1. tetragonal Ti$_{6}$MoCu [I4/mmm, #139]: LDA density of states N(E) averaged over approximately E$_{F}$ ± 0.4 eV 1.280 states/eV per atom
2. Sr2BiGaO6 [P21/c]: r²SCAN K/G 2.08, longitudinal speed of sound 5.83 km s⁻¹, shear sound velocity 3.16 km s⁻¹, average sound velocity 3.52 km s⁻¹, Debye characteristic temperature 446 K, amorphous limit of the lattice thermal conductivity 1.2 W m-1 K-1
3. monoclinic CuInHfS$_{3}$ [P2$_{1}$/m, #11]: r²SCAN energy above the ground-state hull 53 meV per atom, E$_{coh}$ 4.67 eV per atom, ρ$_{calc}$ 5.70 g/cc, DFT+SOC formation energy -1.080 eV per atom
4. monoclinic ordered RbI$_{0.2}$Cl$_{0.8}$ [C2/m, #12]: r2SCAN+rVV10 energy separation ΔE to the next valence band 0.29 eV
5. Sn2SeS [Pmn21], electrons: HSE06 + spin-orbit coupling maximum power factor divided by relaxation time at 300 K 14 ×10¹⁰ W/(m K² s), maximum power factor divided by relaxation time at 600 K 43 ×10¹⁰ W/(m K² s), maximum power factor divided by relaxation time at 900 K 79 ×10¹⁰ W/(m K² s)
6. CaGeO$_{3}$ wollastonite, chlorine-on-oxygen substitution (Cl$_{O}$), lattice site 2i, frac. coords [0.23, 0.64, 0.54]: r2SCAN with HSE06 band edges ZPL (h⁺ capture at q = -1) 3.47 eV
7. a-HfSiNO (atomic ratio Hf:Si:N:O = 18.2:18.2:18.2:45.5), copper interstitial (Cu$_{i}$): HSE06 (remark: this method failed its lab check in oxides; a learned potential made the glass) SD of the (+2/+1) level above E$_{V}$ over sites 0.54 eV, SD of the (+1/0) level above E$_{V}$ over sites 0.52 eV, SD of the (0/-1) level above E$_{V}$ over sites 0.46 eV, SD of the (+1/-1) level above E$_{V}$ over sites 0.46 eV
8. ZnS(100) (F$\bar{4}$3m)/AlP(100) (F$\bar{4}$3m), coincidence cell 2: r2SCAN+rVV10 with HSE06 band edges barrier height for holes going from ZnS to AlP -0.198 eV, barrier height for electrons going from AlP to ZnS 0.940 eV
9. tetragonal HfTa$_{3}$Nb$_{4}$ [P4/mmm, #123]: HISS density of states N(E) averaged over approximately E$_{F}$ ± 0.2 eV 1.184 states/eV per atom
10. ZrMo2S8 [P-3m1]: r2SCAN+D3(BJ) volume 25.2 Å3/atom
11. tetragonal ordered Rb$_{1.5}$K$_{0.5}$Se [P$\bar{4}$m2, #115]: HSE06 calculated E$_{gap}$ 2.68 eV
12. triclinic NiIrCu$_{12}$ [P$\bar{1}$, #2]: r2SCAN+rVV10 density of states N(E) averaged over approximately E$_{F}$ ± 0.4 eV 0.514 states/eV per atom, ΔE$_{mix}$ vs. C2/m NiCu$_{6}$ and C2/m IrCu$_{6}$ -2.700 meV per atom